According to LAK, fluorite-type PtGa2 (Fm-3m) has a volume of the unit cell of 216.1 Å³ and a number of atoms in the cell of 12.
At the TM level, PtTeO4 (I-4) shows a volume of the unit cell (Z = 2) of 172.4 Å³.
At the PBEsol level, Al4Ag5Ni3Ti4 (P-43m, #215) shows a volume of the unit cell (Z = 1) of 235.5 Å³ and a volume per atom of 14.72 Å³.
According to r²SCAN+U, Mo2LiO4 (Cc, #9) has a volume of the unit cell of 333.2 Å³ and a number of formula units Z of 4.
At the vdW-DF2 level, ordered In0.5Al0.5BP2 (Pm, #6) shows a volume of the unit cell of 150.2 Å³, a number of atoms in the cell of 8 and a volume per atom of 18.78 Å³.
At the PBE+D3(BJ) level, SnSSe (P21/m, #11) shows a volume of the unit cell of 143.9 Å³ and a number of atoms in the cell of 6.
According to r²SCAN, Pt5ThGe (R-3m, #166) has a volume of the unit cell (hexagonal axes) of 748.9 Å³, a number of atoms in the cell of 42 and a volume per atom of 17.83 Å³.
According to r²SCAN+rVV10, Rb2Y2SnSe5 (P21/m) has a volume of the unit cell (20 atoms) of 636.4 Å³ and a volume per atom of 31.82 Å³.
According to MACE-MPA-0 (machine-learned potential), Zn4As2S (P4/mmm, #123) has a volume of the unit cell (7 atoms) of 139.7 Å³.
According to HSE06, GaHf4GeB2 (P-6m2, #187) has a volume of the unit cell of 139.2 Å³ and a number of atoms in the cell of 8.
At the SevenNet-l3i5 (machine-learned potential) level, Zr3Rh2PdAl3 (P-62m) shows a volume of the unit cell of 158.5 Å³, a number of formula units Z of 1 and a volume per atom of 17.61 Å³.
At the r²SCAN level, ZnCN2 (I-42d, #122) shows a volume of the unit cell (32 atoms) of 417.6 Å³.
At the rev-vdW-DF2 level, AlS (P63/mmc, #194) shows a volume of the unit cell (8 atoms) of 174.3 Å³.
According to PBEsol, Cu2Nb (P6/mmm, #191) has a volume of the unit cell of 39.93 Å³ and a number of formula units Z of 1.
According to r²SCAN+rVV10, MnCoSe3 (Pmn21, #31) has a volume of the unit cell (Z = 2) of 193.5 Å³.
According to PET-OMat-S (machine-learned potential), Cu4Rh (C2/m, #12) has a volume of the unit cell (10 atoms) of 124.3 Å³.